Calculated properties

PBEsol+DMFT at 600 K with no U on the anions, paramagnetic, at long wavelengths gives Fe2GeO4 (Fd-3m) a long-wave refractive index by DMFT of 2.082.